{"compound": "Au₃Mo₄F₃₂", "space_group": "P1̄", "method": "r2SCAN+U", "remark": "the magnetic order is undecided", "μ_0M [T]": 0.02, "magnetic energy difference ΔE = E_other − E_FM (lowest-energy other order) [meV per magnetic atom]": 0.0}
{"compound": "Cs2TcBr4Cl", "space_group": "P4/mmm", "method": "r2SCAN+rVV10", "μ_0M [T]": 0.00, "magnitude of the spin polarisation of the Fermi-level density of states [%]": 0.0}
{"compound": "Ba₂CrTaO₆", "space_group": "Fm3̄m", "method": "r2SCAN+U", "μ_0M [T]": 0.00}
{"compound": "MnRuO4", "space_group": "P21/c", "method": "r2SCAN+U", "μ_0M [T]": 0.00}
{"compound": "NiRe2O8", "space_group": "P-3m1", "method": "r2SCAN+rVV10", "remark": "the magnetic order is undecided", "μ_0M [T]": 0.14, "magnetic energy difference ΔE = E_other − E_FM (lowest-energy other order) [meV per magnetic atom]": 0.0}